TaNbIr6 (P-6m2), 1 + 1 superlattice by PET-OMat-S (machine-learned potential) => mean atomic volume 15 A^3/atom
(NH4)2Be2NiF8·6H2O (P21/c) by r2SCAN+U+rVV10 => electron density-of-states effective mass 15 m0, conduction-band effective DOS at room temperature 1.4e+21 cm⁻³, energy of the next same-spin conduction band above the lowest conduction band 0.00 eV, energy separation to the opposite-spin conduction band minimum 0.20 eV, hole effective mass m_h* 20 m0, DOS effective mass m*_DOS (holes) 10 m0
In4PAsSb2 (I-42m), Sn substituting for In, 1 in 16 by r2SCAN+rVV10 => calculated energy gap between occupied and unoccupied states 0.000 eV
La2In5Ge (Pbam) by DFT (r2SCAN) => unsigned quadrupole coupling constant (QCC) of Ge 83.9 MHz, max. NQR freq. (Ge) 13.9 MHz